| formula | symmetry | method | remark | net moment per formula unit [μB] |
|---|---|---|---|---|
| orthorhombic YBiHf₂O₈ | Fmm2, #42 | r²SCAN | - | 0.00 |
| CoPd2ZrO6 | P-1 | r²SCAN | - | 0.00 |
| hexagonal AgRuF₇ | P6₃mc, #186 | r2SCAN+rVV10 | - | 0.00 |
| Gd2Hf2O7 | Fd-3m | r²SCAN | - | 0.00 |
| tetragonal TiVMoO₆ | P4₂nm, #102 | r2SCAN+U | - | 0.00 |
| tetragonal Na₂BiNi₂V₃O₁₂ | I4₁/acd, #142 | r2SCAN+U | the magnetic order is undecided | 0.00 |
| hexagonal Ti₃OsGa₅ | P6̄2m, #189 | r²SCAN | - | 0.00 |
| rhombohedral NaScZr₂N₄ | R3̄m, #166 | r²SCAN | - | 0.00 |
| cubic V₄SiSe₈ | F4̄3m, #216 | HSE06 | other calculations of this phase find no net moment | 4.64 |
| cubic Co₃Fe | Pm3̄m, #221 | PBEsol | - | 7.13 |
| monoclinic Li₂Ba₂BeSi₅O₁₄ | C2, #5 | r²SCAN | - | 0.00 |
| tetragonal Ac₂PdTe₄ | P4/mmm, #123 | r2SCAN+rVV10 | - | 0.00 |
| cubic MgZn | Pm3̄m, #221 | r²SCAN | - | 0.00 |
| SrCo3O4 | Cmmm | PBEsol | another spin order may be lower | 5.00 |
| trigonal Mn₂MoS₄Se₂ | P3m1, #156 | rev-vdW-DF2 | another spin order may be lower | 2.15 |
| MnPtCl6 | R-3 | r2SCAN+rVV10 | - | 0.00 |